DFT results

calcite-type ScBO3 (R-3c) by r²SCAN, quasi-harmonic to first order -> coefficient of linear thermal expansion parallel to c at 300 K from DFT with the r2SCAN functional 10.9 10⁻⁶/K; vs experiment: linear thermal expansion coefficient 9.72 10⁻⁶/K (calcite type, along c, 298 K)